Computed values

Sc2Rh5In [Pbam, #55] by r2SCAN meta-GGA => volume of the unit cell (16 atoms) 249.8 Å³
Na3MnCl5 [I4/mcm, #140] by HSE06 hybrid DFT => volume of the unit cell (Z = 4) 895.8 Å³, volume per atom 24.88 Å³
RuCoGeSi [P21] by MACE-MPA-0 (machine-learned potential) => volume of the unit cell (8 atoms) 102.6 Å³
Cr4ZrMo3N8 [Cm] by DFT (PBEsol) => volume of the unit cell 292.8 Å³, number of atoms in the cell 32
Mg4AuIn2 [I4/mmm, #139] by r2SCAN meta-GGA => volume of the unit cell 310.4 Å³, number of atoms in the cell 14, volume per atom 22.17 Å³
Pd2PtTeS5 [Cm, #8] by HSE06+D3(BJ) => volume of the unit cell (18 atoms) 327.1 Å³
TiMo2SiC4 [P3m1] by BEEF-vdW => volume of the unit cell (8 atoms) 99.62 Å³
CeAg3Cl7 [Cm, #8] by r2SCAN+rVV10 => volume of the unit cell (22 atoms) 574.6 Å³
Na2Si4O9 (sodium tetrasilicate) [P-1, #2] by r2SCAN+rVV10 => volume of the unit cell 401.1 Å³, number of formula units Z 2, volume per atom 13.37 Å³
Cu3Ga [Fm-3m, #225] by DFT-LDA => volume of the unit cell (Z = 4) 186.8 Å³
Fe3GaSn2 [P6/mmm] by SCAN (remark: not the ground state) => volume of the unit cell 100.9 Å³, number of atoms in the cell 6
Cd4ZnF10 [R-3m] by r2SCAN meta-GGA => volume of the unit cell (hexagonal axes) 563.0 Å³, number of formula units Z 3